According to BLYP, NaBiPb2O6 (No. 99) (remark: doubtful) has a directionally averaged hole effective mass (harmonic mean) of 1.615 m₀.

According to PBEsol, CuAlTe2 (No. 122) has a directionally averaged hole effective mass (harmonic mean) of 0.245 m₀.